Calculated properties

## I4/mcm TiSb₂(110) on a R-3c InF₃(11-20) substrate
r2SCAN+rVV10 results
remark: this method failed a lab check: work of separation
work of separation: 2.00 J/m²